Computed values

At the HSE06 level, theta-TaN (space group P-6m2, no. 187) shows a unit cell volume of 21.34 Å³, a number of atoms in the cell of 2 and a volume per atom of 10.67 Å³. According to r²SCAN, ErSnGe (space group Cmcm) has a cell volume V of 277.0 Å³ and a number of formula units Z of 4. According to r²SCAN, hexagonal In2Pd3Ni3Si (space group P-62m, no. 189) has a unit cell volume of 132.2 Å³, a number of atoms in the cell of 9 and a volume per atom of 14.69 Å³. At the r²SCAN level, tetragonal Co8Mn (space group I4/mmm, no. 139) shows a cell volume V (18 atoms) of 200.7 Å³. At the r²SCAN+D3(BJ)-ATM level, hexagonal CuYSi (space group P6_3/mmc, no. 194) shows a unit cell volume of 110.2 Å³ and a number of formula units Z of 2. According to MACE-MPA-0 (machine-learned potential), tetragonal In5P3As2 (space group I-4m2, no. 119) has a cell volume of 556.0 Å³ and a number of formula units Z of 2. According to r²SCAN+rVV10, rhombohedral ZrScN2 (space group R-3m, no. 166) has a unit-cell volume (hexagonal axes) of 139.7 Å³ and a number of formula units Z of 3. At the SevenNet-0 (machine-learned potential) level, cubic CoMoW2 (space group Fm-3m, no. 225) shows a unit-cell volume (16 atoms) of 237.7 Å³. At the PBEsol level, rhombohedral BiCsS2 (space group R-3m, no. 166) shows a unit cell volume (hexagonal axes, Z = 3) of 356.2 Å³. According to r²SCAN+rVV10, orthorhombic Ta2InSe4 (space group Imm2, no. 44) has a cell volume (14 atoms) of 340.9 Å³ and a volume per atom of 24.35 Å³. At the r²SCAN level, monoclinic Pd35Hf7Te12 (space group C2/m, no. 12) shows a unit-cell volume of 2268 Å³ and a number of formula units Z of 2. At the r²SCAN+rVV10 level, cubic Fr2NaCmBr6 (space group Fm-3m, no. 225) shows a cell volume of 1466 Å³ and a number of atoms in the cell of 40. According to MACE-MPA-0 (machine-learned potential), tetragonal Ni2Nb5 (space group I4/mmm, no. 139) has a volume of the conventional unit cell (Z = 2) of 225.9 Å³. At the optB86b-vdW level, cubic SnSr3Se (space group Pm-3m, no. 221) shows a unit cell volume of 192.0 Å³ and a number of formula units Z of 1. According to r²SCAN, UNiGa (space group P-62m) has a volume of the conventional unit cell (9 atoms) of 156.0 Å³. At the r²SCAN+rVV10 level, orthorhombic In6Ba4O13 (space group Iba2, no. 45) shows a unit cell volume of 1436 Å³ and a number of formula units Z of 4.